Simulation summary

| Formula | Space group | Case | Method | Result |
|---|---|---|---|---|
| Ga3Pd2Y2 | C2/m, #12 | - | r2SCAN | energy above hull (E_hull) 68 meV/atom; cohesive energy 4.39 eV/atom; density of states at the Fermi level 0.49 per eV per atom; bare Sommerfeld coefficient 8.05 mJ/(mol K²); crystal density 7.52 g/cm^3 |
| infinite-layer CuO2Sr | - | under 4 GPa | PBEsol+DMFT | electronic specific heat coefficient Cel/T 2.856 mJ/(mol K²) |